Calculated properties

## PbMg15Ta8N24 in P1
a learned potential, harmonic, on a structure that the potential relaxed and DFT didn't results
ratio of the lowest phonon gap's upper edge to its lower (1 if there is no gap) by a learned potential: 1.03
zero-point energy by a learned potential: 74.0 meV per atom
vibrational entropy at 298 K by a learned potential: 850 J/(mol K)

## Mg2Sc2O5 in Cmcm
PET-MAD, harmonic, on a structure that the potential relaxed and DFT didn't results
ratio of the lowest phonon gap's upper edge to its lower (1 if there is no gap) by a learned potential: 1
zero-point energy by a learned potential: 69.7 meV per atom
vibrational entropy at 298 K by a learned potential: 142.2 J/(mol K)

## LiAlHO in Cm
PET-MAD, harmonic, on a structure that the potential relaxed and DFT didn't results
ratio of the lowest phonon gap's upper edge to its lower (1 if there is no gap) by a learned potential: 1.03
zero-point energy by a learned potential: 103.3 meV per atom
vibrational entropy at 298 K by a learned potential: 47.6 J/(mol K)

## TiGe3 in P21/m
PET-MAD, harmonic, on a structure that the potential relaxed and DFT didn't results
ratio of the lowest phonon gap's upper edge to its lower (1 if there is no gap) by a learned potential: 1
zero-point energy by a learned potential: 35.0 meV per atom
vibrational entropy at 298 K by a learned potential: 124.4 J/(mol K)

## NiAl8Ge in Pmmm
a learned potential, harmonic, on a structure that the potential relaxed and DFT didn't results
ratio of the lowest phonon gap's upper edge to its lower (1 if there is no gap) by a learned potential: 1
zero-point energy by a learned potential: 37.8 meV per atom
vibrational entropy at 298 K by a learned potential: 288 J/(mol K)

## AuGaZrO4 in C2/c
PET-MAD, harmonic, on a structure that the potential relaxed and DFT didn't results
ratio of the lowest phonon gap's upper edge to its lower (1 if there is no gap) by a learned potential: 1
zero-point energy by a learned potential: 62.0 meV per atom
vibrational entropy at 298 K by a learned potential: 156.1 J/(mol K)

## TaSi in P213
PET-MAD, harmonic, on a structure that the potential relaxed and DFT didn't results
ratio of the lowest phonon gap's upper edge to its lower (1 if there is no gap) by a learned potential: 1.59
zero-point energy by a learned potential: 41.2 meV per atom
vibrational entropy at 298 K by a learned potential: 57.4 J/(mol K)

## AgBi2SbO6 in Pbcn
PET-MAD, harmonic, on a structure that the potential relaxed and DFT didn't results
ratio of the lowest phonon gap's upper edge to its lower (1 if there is no gap) by a learned potential: 1
zero-point energy by a learned potential: 54.5 meV per atom
vibrational entropy at 298 K by a learned potential: 270 J/(mol K)